hybrid DFT (HSE06) predicts that Mn2TiO5 in P-1 has a cell volume V (Z = 2) of 170.6 Å³ and a volume per atom of 10.66 Å³. hybrid DFT (HSE06) gives LiAuI4 in P-1 a cell volume V (Z = 1) of 242.3 Å³. DFT (r2SCAN) predicts that Cu2SiO3 in P222_1 has a cell volume V (Z = 2) of 193.2 Å³. rVV10 gives fcc Ar in Fm-3m a cell volume V (4 atoms) of 138.5 Å³ and a volume per atom of 34.62 Å³. DFT (r2SCAN) predicts that CsMnTaS4 in I-4 has a cell volume V (14 atoms) of 435.1 Å³ and a volume per atom of 31.08 Å³. rVV10 predicts that C23H25NO4 in P-1 (remark: doubtful: the cell isn't fully relaxed) has a cell volume V of 976.5 Å³ and a number of atoms in the cell of 106. optB86b-vdW predicts that Ca2La3N4 in C2/m has a cell volume V of 351.9 Å³, a number of atoms in the cell of 18 and a volume per atom of 19.55 Å³. SevenNet-l3i5 (machine-learned potential) predicts that In4GeS3 in Pmmn (remark: doubtful: it relaxed to a cell whose proportions differ from the given one's by over 8%) has a cell volume V of 432.7 Å³ and a number of formula units Z of 2. MACE-MPA-0 (machine-learned potential) predicts that Sr2HfZrO6 in I4/m has a cell volume V of 283.6 Å³ and a number of formula units Z of 2. vdW-DF-cx predicts that VP2 in P6/mmm has a cell volume V of 39.10 Å³ and a number of atoms in the cell of 3. BLYP gives CoAuAgIn in F-43m (remark: not the ground state) a cell volume V of 294.5 Å³ and a number of formula units Z of 4. EAM (force field) gives FeCoPtPdNi8 in Pm a cell volume V (12 atoms) of 138.2 Å³. vdW-DF3-opt2 predicts that KNH2 (potassamide) in P2_1/m has a cell volume V (Z = 2) of 102.9 Å³. DFT (PBEsol) gives Na2LiSbTe4 in I-4 a cell volume V of 523.3 Å³ and a number of formula units Z of 2. hybrid DFT (HSE06) gives Ti2TaC2 in C2/c a cell volume V (20 atoms) of 246.1 Å³. DFT (PBEsol) gives Rb3Bi3Te2SSe3 in Cm a cell volume V of 789.3 Å³ and a number of atoms in the cell of 24.